Calculated properties

Ca3Rh2Sn7 (Cmmm) by DFT-r2SCAN => unscreened free-carrier plasma energy ħω_p 4.10 eV, minimum principal-axis bare plasma energy ħω_p,min 2.56 eV, energy of the lowest plasmon mode 13.19 eV, localised surface plasmon Q factor (−ε1/ε2) for 633 nm light 0.26, solar absorptance of an opaque sample 39 %, visible light transmittance of a 10 nm film 32 %
monoclinic Al1 Mg3 Sr1 (#11) by DFT-r2SCAN => unscreened free-carrier plasma energy ħω_p 3.61 eV, minimum principal-axis bare plasma energy ħω_p,min 3.04 eV, energy of the lowest plasmon mode 10.57 eV, localised surface plasmon Q factor (−ε1/ε2) for 633 nm light 0.51, solar absorptance of an opaque sample 32 %, visible light transmittance of a 10 nm film 20 %
monoclinic C3 La1 Mo2 Y1 (#8) by DFT-r2SCAN => unscreened free-carrier plasma energy ħω_p 2.44 eV, minimum principal-axis bare plasma energy ħω_p,min 2.16 eV, energy of the lowest plasmon mode 14.71 eV, solar absorptance of an opaque sample 54 %, visible light transmittance of a 10 nm film 32 %, hyperbolic window width 0.00 eV
Y3Ni4 (Cmcm) by DFT-r2SCAN => unscreened free-carrier plasma energy ħω_p 2.49 eV, minimum principal-axis bare plasma energy ħω_p,min 1.47 eV, energy of the lowest plasmon mode 13.13 eV, localised surface plasmon Q factor (−ε1/ε2) for 633 nm light 0.13, solar absorptance of an opaque sample 39 %, visible light transmittance of a 10 nm film 23 %
Ba4Ge5Si2 (P2/m) by DFT-r2SCAN => unscreened free-carrier plasma energy ħω_p 2.43 eV, minimum principal-axis bare plasma energy ħω_p,min 2.19 eV, energy of the lowest plasmon mode 11.30 eV, solar absorptance of an opaque sample 52 %, visible light transmittance of a 10 nm film 32 %, hyperbolic window width 0.00 eV
monoclinic Al2 Pd4 Zn3 (#12) by DFT-r2SCAN => unscreened free-carrier plasma energy ħω_p 6.73 eV, minimum principal-axis bare plasma energy ħω_p,min 5.49 eV, energy of the lowest plasmon mode 16.22 eV, localised surface plasmon Q factor (−ε1/ε2) for 633 nm light 1.0, solar absorptance of an opaque sample 31 %, visible light transmittance of a 10 nm film 45 %
tetragonal Au1 Cu6 Rh1 (#123) by DFT-r2SCAN => unscreened free-carrier plasma energy ħω_p 5.41 eV, minimum principal-axis bare plasma energy ħω_p,min 5.35 eV, localised surface plasmon Q factor (−ε1/ε2) for 633 nm light 0.57, solar absorptance of an opaque sample 32 %, visible light transmittance of a 10 nm film 23 %, hyperbolic window width 0.00 eV
tetragonal Al1 Mg1 Zr2 (#123) by DFT-r2SCAN => unscreened free-carrier plasma energy ħω_p 4.08 eV, minimum principal-axis bare plasma energy ħω_p,min 3.21 eV, energy of the lowest plasmon mode 15.19 eV, localised surface plasmon Q factor (−ε1/ε2) for 633 nm light 0.05, solar absorptance of an opaque sample 42 %, visible light transmittance of a 10 nm film 26 %
MgHfIrCu (F-43m) by DFT-r2SCAN => unscreened free-carrier plasma energy ħω_p 5.17 eV, energy of the lowest plasmon mode 14.07 eV, localised surface plasmon Q factor (−ε1/ε2) for 633 nm light 0.01, solar absorptance of an opaque sample 43 %, visible light transmittance of a 10 nm film 41 %, interband ε2 averaged over 800–2500 nm 32
orthorhombic Ga5 La2 Zn3 (#72) by DFT-r2SCAN => unscreened free-carrier plasma energy ħω_p 4.09 eV, minimum principal-axis bare plasma energy ħω_p,min 3.42 eV, energy of the lowest plasmon mode 13.41 eV, solar absorptance of an opaque sample 38 %, visible light transmittance of a 10 nm film 17 %, hyperbolic window width 0.00 eV
hexagonal Al1 Ni1 Yb1 (#189) by DFT-r2SCAN => unscreened free-carrier plasma energy ħω_p 3.15 eV, minimum principal-axis bare plasma energy ħω_p,min 2.62 eV, energy of the lowest plasmon mode 15.33 eV, localised surface plasmon Q factor (−ε1/ε2) for 633 nm light 0.31, solar absorptance of an opaque sample 36 %, visible light transmittance of a 10 nm film 27 %
orthorhombic Ag5 Au6 Bi1 (#71) by DFT-r2SCAN => unscreened free-carrier plasma energy ħω_p 5.41 eV, minimum principal-axis bare plasma energy ħω_p,min 5.30 eV, localised surface plasmon Q factor (−ε1/ε2) for 633 nm light 1.3, solar absorptance of an opaque sample 24 %, visible light transmittance of a 10 nm film 32 %, hyperbolic window width 0.00 eV
rhombohedral Ac2 I2 S1 (#166) by r2SCAN+rVV10 => unscreened free-carrier plasma energy ħω_p 1.68 eV, minimum principal-axis bare plasma energy ħω_p,min 0.14 eV, energy of the lowest plasmon mode 2.06 eV, transparency bandwidth above the plasmon resonance 0.00 eV, solar absorptance of an opaque sample 56 %
cubic Al1 Pd1 Ti1 Zn1 (#216) by DFT-r2SCAN => unscreened free-carrier plasma energy ħω_p 4.36 eV, energy of the lowest plasmon mode 14.77 eV, solar absorptance of an opaque sample 50 %, visible light transmittance of a 10 nm film 35 %, interband ε2 averaged over 800–2500 nm 20
NiAu3As8 (R-3) by DFT-r2SCAN => unscreened free-carrier plasma energy ħω_p 4.67 eV, minimum principal-axis bare plasma energy ħω_p,min 4.53 eV, energy of the lowest plasmon mode 18.59 eV, solar absorptance of an opaque sample 41 %, visible light transmittance of a 10 nm film 15 %, hyperbolic window width 0.00 eV
cubic Mn2 Ru1 V1 (#216) by DFT-r2SCAN => unscreened free-carrier plasma energy ħω_p 4.16 eV, energy of the lowest plasmon mode 14.37 eV, solar absorptance of an opaque sample 41 %, visible light transmittance of a 10 nm film 16 %, interband ε2 averaged over 800–2500 nm 37